Simulation summary

monoclinic Nb6C5 (C2/m) | DFT-PBEsol | unit cell volume 262.9 Å³ | number of atoms in the cell 22
NbWCN (I41md) | PET-OMat-S (machine-learned potential) | unit cell volume (Z = 4) 176.0 Å³ | volume per atom 11.00 Å³
InSeS₂ (P1) | r²SCAN+D3(BJ) | unit cell volume (8 atoms) 208.0 Å³
FeMnTi₂ (P4/mmm) | CHGNet 0.3.0 (machine-learned potential) | unit cell volume 52.44 Å³ | number of atoms in the cell 4
hexagonal CdTe | SevenNet-0 (machine-learned potential) | unit cell volume (Z = 2) 145.7 Å³
Zn₂SeS (Pmc2₁) | SevenNet-l3i5+D3(BJ) (machine-learned potential) | unit cell volume 169.1 Å³ | number of formula units Z 2 | volume per atom 21.14 Å³
Co₂Sb₃ (R3̄c) | r²SCAN+rVV10 | unit cell volume (hexagonal axes) 565.7 Å³ | number of formula units Z 6
KSbF₆ (Fm3̄m) | SevenNet-0 (machine-learned potential) | unit cell volume (Z = 4) 759.2 Å³
Zr₂CrBa₃O₉ (C2/m) | r²SCAN+U | unit cell volume 414.9 Å³ | number of formula units Z 2
PbSn₃Te₄ (Pm3̄m) | DFT (LDA) | unit cell volume (Z = 1) 244.2 Å³ | volume per atom 30.53 Å³
Ga₅InFe₂Sc₈ (I4/mmm) | r²SCAN+rVV10 | unit cell volume (32 atoms) 574.1 Å³ | volume per atom 17.94 Å³
Sr(OH)2 (Pnma) | DFT-r2SCAN | unit cell volume (Z = 4) 232.6 Å³
TaWS₄ (P2/m) | PBE+D3(BJ) | unit cell volume 215.0 Å³ | number of atoms in the cell 12 | volume per atom 17.92 Å³
Au₆CuPd₅ (Cmmm) | DFT-r2SCAN | unit cell volume (Z = 2) 384.7 Å³ | volume per atom 16.03 Å³
Ga₂PtPdLa (P4/nmm) | DFT-r2SCAN | unit cell volume (10 atoms) 195.7 Å³
Al₂PtCo₃Ru₂ (Pmmm) | DFT-HSE06 (remark: doubtful: it relaxed to a cell whose proportions differ from the given one's by over 8%) | unit cell volume (8 atoms) 98.22 Å³
Cd₃BeTe₄ (I4̄2m) | DFT-PBEsol | unit cell volume 486.6 Å³ | number of formula units Z 2
InSc₂Y₂N₅ (R3m) | PET-OMAD-S (machine-learned potential) | unit cell volume (hexagonal axes, 30 atoms) 379.7 Å³ | volume per atom 12.66 Å³
Ta₂BSe₂ (R3̄m) | r²SCAN+rVV10 | unit cell volume (hexagonal axes) 267.1 Å³ | number of atoms in the cell 15
Bi₂Ir₃Zr₃Sb (Imm2) | r²SCAN+D4 | unit cell volume (Z = 2) 391.3 Å³ | volume per atom 21.74 Å³
YLa₂MgN (P4/mmm) | DFT-r2SCAN | unit cell volume 126.5 Å³ | number of atoms in the cell 5
RuLa₂NaO₆ (C2/m) | HSEsol (remark: not the ground state) | unit cell volume (20 atoms) 256.2 Å³
Zn₄Pt (P2₁3) | DFT-r2SCAN | unit cell volume 289.2 Å³ | number of atoms in the cell 20
BiTlTe₂ (R3m) | DFT-PBEsol | unit cell volume (hexagonal axes, Z = 3) 411.1 Å³
MoO₃ (Pna2₁) | DFT (LDA) | unit cell volume (Z = 4) 206.3 Å³
WTaNaO₆ (R3) | DFT-r2SCAN | unit cell volume (hexagonal axes) 341.8 Å³ | number of formula units Z 3
GaCu₃Ca₄ (Pm) | DFT-r2SCAN | unit cell volume (8 atoms) 219.7 Å³ | volume per atom 27.46 Å³
TiAgAl (Immm) | AM05 | unit cell volume (Z = 4) 193.7 Å³ | volume per atom 16.14 Å³
Cu₃NiTi₄ (Pmm2) | DFT-PBEsol | unit cell volume 109.0 Å³ | number of formula units Z 1
Zn₂MgCu₃Ir₆ (Cmm2) | DFT-r2SCAN | unit cell volume (Z = 2) 329.3 Å³
PdLaP (P6̄m2) | DFT-r2SCAN | unit cell volume 63.53 Å³ | number of formula units Z 1
LuNaO₂ (P6₃/mmc) | DFT-r2SCAN | unit cell volume (8 atoms) 105.8 Å³